DFT results

Crystal & Method & Remark & Valence band offset [eV] & Conduction band offset [eV] \\
\hline
GaP on +1%-strained Si$_{7}$Ge (cation first, with Ga–Si pairs) & our DFT code (r2SCAN) & positive if it keeps its carrier in the second material & 1.24 & -0.153 \\
InP on GaInAs2 at +0% strain, cation first & VASP (PBE) & positive if it keeps its carrier in the second material & 0.413 & 0.419 \\